Calculated properties

Q: What does r2SCAN give for CoNiCuAl (F-43m)?
A: The spectral reflectance R(λ) at 450 nm is 52 %, the spectral reflectance R(λ) at 550 nm is 62 %, the spectral reflectance R(λ) at 633 nm is 66 % and the spectral reflectance R(λ) at 650 nm is 67 %.

Task: estimate the r2SCAN result for Ti4Ir3Pd (Pmma).
Answer: spectral reflectance R(λ) at 450 nm 50 %, spectral reflectance R(λ) at 550 nm 51 %, spectral reflectance R(λ) at 633 nm 55 % and spectral reflectance R(λ) at 650 nm 55 %

Task: estimate the r2SCAN result for Pt3Zn5 (Cmmm).
Answer: spectral reflectance R(λ) at 450 nm 48 %, spectral reflectance R(λ) at 550 nm 55 %, spectral reflectance R(λ) at 633 nm 63 % and spectral reflectance R(λ) at 650 nm 64 %

Q: What does r²SCAN+rVV10 give for SnSbTe3 (P21/m)?
A: The spectral reflectance R(λ) at 450 nm is 63 %, the spectral reflectance R(λ) at 550 nm is 57 %, the spectral reflectance R(λ) at 633 nm is 54 % and the spectral reflectance R(λ) at 650 nm is 54 %.

Task: estimate the r²SCAN+U result for CuMn2O6 (P-31m).
Answer: spectral reflectance R(λ) at 450 nm 28 %, spectral reflectance R(λ) at 550 nm 31 %, spectral reflectance R(λ) at 633 nm 30 % and spectral reflectance R(λ) at 650 nm 30 %

Q: What does r2SCAN give for Ca4ScAg5 (P4/mmm)?
A: The spectral reflectance R(λ) at 450 nm is 47 %, the spectral reflectance R(λ) at 550 nm is 62 %, the spectral reflectance R(λ) at 633 nm is 67 % and the spectral reflectance R(λ) at 650 nm is 66 %.

Q: What does r2SCAN give for LaYNiCu (Amm2)?
A: The spectral reflectance R(λ) at 450 nm is 52 %, the spectral reflectance R(λ) at 550 nm is 56 %, the spectral reflectance R(λ) at 633 nm is 56 % and the spectral reflectance R(λ) at 650 nm is 56 %.

Task: estimate the r2SCAN result for ordered Ta0.8Nb0.2W (P4/mmm).
Answer: spectral reflectance R(λ) at 450 nm 50 %, spectral reflectance R(λ) at 550 nm 48 %, spectral reflectance R(λ) at 633 nm 55 % and spectral reflectance R(λ) at 650 nm 57 %

Task: estimate the r²SCAN+rVV10 result for Sc4SbTe3 (Cmmm).
Answer: spectral reflectance R(λ) at 450 nm 30 %, spectral reflectance R(λ) at 550 nm 26 %, spectral reflectance R(λ) at 633 nm 26 % and spectral reflectance R(λ) at 650 nm 26 %

Task: estimate the r2SCAN result for NbCuIn (I4mm).
Answer: spectral reflectance R(λ) at 450 nm 50 %, spectral reflectance R(λ) at 550 nm 47 %, spectral reflectance R(λ) at 633 nm 48 % and spectral reflectance R(λ) at 650 nm 48 %

Q: What does r2SCAN give for Ag4Au3Zn4 (Imm2)?
A: The spectral reflectance R(λ) at 450 nm is 72 %, the spectral reflectance R(λ) at 550 nm is 78 %, the spectral reflectance R(λ) at 633 nm is 80 % and the spectral reflectance R(λ) at 650 nm is 81 %.

Task: estimate the r2SCAN result for Y3Ni2Al6 (Im-3m).
Answer: spectral reflectance R(λ) at 450 nm 59 %, spectral reflectance R(λ) at 550 nm 50 %, spectral reflectance R(λ) at 633 nm 57 % and spectral reflectance R(λ) at 650 nm 59 %

Task: estimate the r2SCAN result for DyGa3 (Pm-3m).
Answer: spectral reflectance R(λ) at 450 nm 72 %, spectral reflectance R(λ) at 550 nm 71 %, spectral reflectance R(λ) at 633 nm 69 % and spectral reflectance R(λ) at 650 nm 69 %

Q: What does r2SCAN give for NbPd9Zn2 (P4/mmm)?
A: The spectral reflectance R(λ) at 450 nm is 59 %, the spectral reflectance R(λ) at 550 nm is 68 %, the spectral reflectance R(λ) at 633 nm is 66 % and the spectral reflectance R(λ) at 650 nm is 66 %.

Task: estimate the r2SCAN result for Mg2Pd2In (Fdd2).
Answer: spectral reflectance R(λ) at 450 nm 63 %, spectral reflectance R(λ) at 550 nm 69 %, spectral reflectance R(λ) at 633 nm 71 % and spectral reflectance R(λ) at 650 nm 71 %

Task: estimate the r2SCAN result for La2Pd2Zn15 (R-3m).
Answer: spectral reflectance R(λ) at 450 nm 60 %, spectral reflectance R(λ) at 550 nm 65 %, spectral reflectance R(λ) at 633 nm 64 % and spectral reflectance R(λ) at 650 nm 64 %

Q: What does r2SCAN give for Sr2MgAu2Zn (Ibam)?
A: The spectral reflectance R(λ) at 450 nm is 67 %, the spectral reflectance R(λ) at 550 nm is 60 %, the spectral reflectance R(λ) at 633 nm is 59 % and the spectral reflectance R(λ) at 650 nm is 60 %.

Q: What does r2SCAN give for Ti5NbRu4 (P4/mmm)?
A: The spectral reflectance R(λ) at 450 nm is 59 %, the spectral reflectance R(λ) at 550 nm is 58 %, the spectral reflectance R(λ) at 633 nm is 58 % and the spectral reflectance R(λ) at 650 nm is 57 %.

Task: estimate the r²SCAN+rVV10 result for RbAl2Br8 (C2/m).
Answer: spectral reflectance R(λ) at 450 nm 6 %, spectral reflectance R(λ) at 550 nm 6 %, spectral reflectance R(λ) at 633 nm 23 % and spectral reflectance R(λ) at 650 nm 25 %

Q: What does r2SCAN give for Ba4RhGa3 (Pmm2)?
A: The spectral reflectance R(λ) at 450 nm is 49 %, the spectral reflectance R(λ) at 550 nm is 50 %, the spectral reflectance R(λ) at 633 nm is 50 % and the spectral reflectance R(λ) at 650 nm is 49 %.

Q: What does r2SCAN give for Zr4Ir7Ga6 (Im-3m)?
A: The spectral reflectance R(λ) at 450 nm is 60 %, the spectral reflectance R(λ) at 550 nm is 54 %, the spectral reflectance R(λ) at 633 nm is 55 % and the spectral reflectance R(λ) at 650 nm is 55 %.

Task: estimate the r2SCAN result for La2AgAu4Ga3 (P-4m2).
Answer: spectral reflectance R(λ) at 450 nm 43 %, spectral reflectance R(λ) at 550 nm 59 %, spectral reflectance R(λ) at 633 nm 62 % and spectral reflectance R(λ) at 650 nm 64 %

Task: estimate the r2SCAN result for Sc2Mg3Zr (P4/mmm).
Answer: spectral reflectance R(λ) at 450 nm 59 %, spectral reflectance R(λ) at 550 nm 63 %, spectral reflectance R(λ) at 633 nm 58 % and spectral reflectance R(λ) at 650 nm 58 %

Q: What does r2SCAN give for Sc2ZnAs (Amm2)?
A: The spectral reflectance R(λ) at 450 nm is 39 %, the spectral reflectance R(λ) at 550 nm is 37 %, the spectral reflectance R(λ) at 633 nm is 33 % and the spectral reflectance R(λ) at 650 nm is 33 %.